First-principles data

Compound	Space group	Theory	Result
hexagonal Y6FeIn2	#189	DFT (r2SCAN)	site-resolved magnetic moment (Fe) -2.66 μ_B; site-resolved magnetic moment (In) -0.05 μ_B
cubic Nb3Ga2N	#213	DFT (r2SCAN)	Nb 4d contribution to N(EF) in states per eV per Nb atom 0.55; Ga 4s contribution to N(EF) in states per eV per Ga atom 0.021; Ga 4p contribution to N(EF) in states per eV per Ga atom 0.087; N 2p contribution to N(EF) in states per eV per N atom 0.063
I41/amd TiO2(101) on R-3c InF3(01-12)	-	r²SCAN+rVV10	minimum atom–atom distance between film and substrate 2.00 Å; interface dipole potential -0.820 eV
trigonal Rb3YTa2O8	#164	DFT (r2SCAN)	atomic volume 18.8 Å^3/atom